compound, space group, case, method, remark, result
rhombohedral Li8TaNb7O24 (lithium tantalum niobium oxide), "R3, No. 146", "substitutional nitrogen on the oxygen site (NO), 9b site (0.15, 0.67, 0.72), under growth conditions most favorable to the defect", r2SCAN with HSE06 band edges, -, defect formation energy at the valence band maximum (q = +3) -3.58 eV; defect formation energy at the valence band maximum (q = +2) -1.69 eV; defect formation energy at the valence band maximum (q = 0) 2.85 eV; defect formation energy at the valence band maximum (q = -1) 4.84 eV
Pb5V3O12F, P63/m, -, r2SCAN meta-GGA, -, calculated density 6.95 g/cm^3
rhombohedral SrThCl6 (strontium thorium chloride), "R-3, No. 148", -, SevenNet-0 (machine-learned potential), doubtful: it relaxed to a cell whose proportions differ from the given one's by over 8%, lowest zone-centre optic mode frequency (negative when imaginary) 40.42 1/cm
cubic Mn2WSi (manganese tungsten silicide), "Fm-3m, No. 225", -, r2SCAN meta-GGA, -, shear elastic modulus 158 GPa; Young modulus 404 GPa